First-principles data

Formula	Symmetry	Case	Functional	Remark	Result
YIn2	I41/amd	-	r²SCAN	metallic, and in good metals electrons carry most of the heat	bulk over shear modulus 1.76; longitudinal sound speed 3.90 km/s; transverse sound speed 2.22 km/s; mean sound speed 2.46 km/s; Debye temperature 249 K; minimum lattice thermal conductivity 0.54 W/(m K)
stannite-type Cu2CdSnTe4	-	-	r²SCAN+rVV10 with HSE06 band edges	-	p type limit above valence band -0.05 eV; n type limit below conduction band 0.28 eV
ferroelectric orthorhombic HfO2(100) covered by sillenite Bi12GeO20(100), lattice match 2	-	-	r²SCAN+rVV10	-	work of separation 1.44 J/m²; shortest distance across 2.05 Å
Si2Se	Pmmn	-	HSE06	-	computed band gap 0.2 eV
La15GdO24(001) surface	C2	La4O6 termination above LaO3, from the bulk band edges	r²SCAN	-	surface electron affinity 0.5 eV
Sr2ZnTeO6	C2/m	-	r²SCAN shifted to the HSE06 gap	-	onset of direct absorption at 1 per μm 4.06 eV; computed onset above band gap 0.60 eV; onset of direct absorption at 10 per μm 4.70 eV; direct absorption at 589 nm 0.00 per μm; efficiency of an ideal solar cell 0.5 μm thick by direct absorption 0.0 %
Sr7GeN6	Pbcn	Sm-on-Sr substitution (SmSr), 8d site (0.2, 0.39, 0.12), in equilibrium with the host's decomposition products	r²SCAN with HSE06 band edges	-	formation energy with Fermi level at valence band top (charge +1) -0.98 eV; formation energy with Fermi level at valence band top (charge 0) 1.16 eV
CuGa2AsTe2	I-4m2	N-on-Te substitution (NTe), in the growth environment that most promotes this defect	r²SCAN+rVV10 with HSE06 band edges	-	formation energy with Fermi level in mid gap 2.24 eV
corundum-type In2O3	-	-	r²SCAN	-	compliances at 0 K (S11 + S12) 3.07 1/TPa; compliances at 0 K (S13) -1.59 1/TPa; compliances at 0 K (S33) 6.12 1/TPa
Mg2Cd3ZnTe6	C222	-	LDA	-	mean electron mass 0.09 electron masses
B2S2O9	C2	ultrathin sheet, 2-layer-thick film	r²SCAN+D3(BJ)	-	cleavage energy 0.2 J/m²
Ca4Nb2O9	P21/c	neutral Nb monovacancy (VNb), Wyckoff position 4e at (0.18, 0.51, 0.34), Nb-rich limit	r²SCAN	-	unrelaxed formation energy 18.95 eV; change of net moment 1 μB
Sc2S3	Fddd	diffusion of interstitial Sc, ion charge: 3, path: the easiest	r²SCAN on a learned potential's paths	-	migration barrier 2.05 eV
Ag2HgGeSe4(110) surface	I-4	-	r²SCAN	perhaps lowered by a distortion	surface energy 0.3 J/m²
PdAu3N	Pm-3m	-	HSE06	-	volume 16 Å³ per atom
CsYGeI6	P312	-	r²SCAN+rVV10	-	mean Bader charge (Cs) 0.84 e; mean Bader charge (Y) 1.98 e; mean Bader charge (Ge) 0.80 e; mean Bader charge (I) -0.60 e
InAl3NSb3	R3m	-	SevenNet-0 (machine-learned potential)	-	lowest optical phonon at the zone centre (negative if imaginary) 25.73 cm⁻¹
CuMg30AlO32	P4/mmm	-	HSE06	-	computed band gap 3.6 eV
Cd5OS4	I-4m2	-	PBEsol	-	volume 23 Å³ per atom
Ca2AgIn	P4/mmm	-	r²SCAN	-	field gradient Vzz (Ca) -0.62 ×10²¹ V/m²; field gradient's asymmetry (Ca) 0.97; quadrupole coupling size (Ca) 0.614 MHz; highest NQR line (Ca) 0.118 MHz; field gradient Vzz (Ag) 2.36 ×10²¹ V/m²; field gradient's asymmetry (Ag) 0.00
WO(PO4)	C2/c	-	r²SCAN+U	-	energy above hull 15 meV/atom; density 5.68 g/cm³
NaPb2NdTi4O12	Pm	Al-on-Ti substitution (AlTi)	the study of a defect in HSE06 (on r²SCAN's structures)	4f levels left out	defect's donor level by HSE06, below the conduction-band bottom 2.66 eV; defect's acceptor level by HSE06, above the valence-band top 0.70 eV; defect's deepest level by HSE06, from the nearer band edge 0.70 eV
W3Co3N	Fd-3m	-	r²SCAN	-	mean Bader charge (W) 0.77 e; mean Bader charge (Co) -0.21 e; mean Bader charge (N) -1.68 e
Mg4SnSi	R-3m	-	HSE06	-	computed band gap 0.3 eV
trigonal Sm2O2S(0001) covered by α2-Ti3Al(0001)	-	-	r²SCAN+rVV10	-	shortest distance across 1.95 Å; interface dipole 1.63 eV
VFeBeAl	F-43m	-	HSE06	-	computed band gap 0.7 eV
Zr2CuAl2	P4/mbm	-	HISS	-	density of states within about 0.2 eV of the Fermi level 0.347 states/eV per atom
hexagonal Ga2S3(11-20) surface	-	Ga5S9 termination above Ga, from the bulk band edges	HSE06	-	surface ionization energy 7.0 eV
CdZnTeSe	I212121	at 300 K	r²SCAN+rVV10	-	lattice thermal conductivity (a) 4.5 W/(m K); lattice thermal conductivity (b) 4.4 W/(m K); lattice thermal conductivity (c) 3.7 W/(m K)
calcite-type InBO3	-	Er on In's site, in the growth that favours it most	r²SCAN with HSE06 band edges	-	formation energy with Fermi level in mid gap 0.23 eV
PdAu15	P-6m2	-	r²SCAN	-	mean phonon frequency (Pd) 115 cm-1; mean phonon frequency (Au) 84 cm-1
Bi12TiO20	I23	Ti 2p3/2 core level	HSE06	-	binding energy from the valence band top 454.24 eV